DFT results

Be₅Al₃B₄ [P4̄3m, #215], spin-orbit: if heavy / linear response in r2SCAN / electron-phonon coupling strength: 0.26
YRu₂Si₂ [I4/mmm, #139] / linear response in r2SCAN / electron-phonon coupling strength: 0.29
Sc3AlO [Pm-3m] / linear response in r2SCAN / electron-phonon coupling strength: 0.41
Tb₄Se₅ [I4/m, #87] / linear response in r2SCAN / electron-phonon coupling strength: 0.37
Nb₄Be₂C₅ [P3̄m1, #164] / linear response in r2SCAN / electron-phonon coupling strength: 0.62
AgAuZn2 [Fm-3m] / linear response in r2SCAN / electron-phonon coupling strength: 0.45
ScCu₂P₂ [P3̄m1, #164] / linear response in r2SCAN / electron-phonon coupling strength: 0.31